First-principles data

Q: What does r²SCAN give for IrLaGe2 [Cmcm, orthorhombic]?
A: The La 5d partial density of states at the Fermi level per eV per La atom is 0.53, the La 4f partial density of states at the Fermi level per eV per La atom is 0.082, the Ir 5d partial density of states at the Fermi level per eV per Ir atom is 0.42, the Ge 4s partial density of states at the Fermi level per eV per Ge atom is 0.042 and the Ge 4p partial density of states at the Fermi level per eV per Ge atom is 0.29.

Q: What does r²SCAN give for Al4Ni2Sc [Pnma, orthorhombic]?
A: The Sc 3d partial density of states at the Fermi level per eV per Sc atom is 0.69, the Ni 3d partial density of states at the Fermi level per eV per Ni atom is 0.30 and the Al 3p partial density of states at the Fermi level per eV per Al atom is 0.26.